Simulation summary

α-copper(I) gallium oxide
functional: DFT (PBEsol)
lowest q = 0 optical phonon frequency ν_opt (minus sign if imaginary): 130.6 cm^-1
average ε∞: 5.934
polarization-averaged long-wavelength refractive index: 2.436
birefringence Δn (ne − no): -0.293

Ag1 Mg4 Ni1 Pd2 (R-3m, #166)
functional: PET-OMat-S (machine-learned potential)
lowest q = 0 optical phonon frequency ν_opt (minus sign if imaginary): 76.60 cm^-1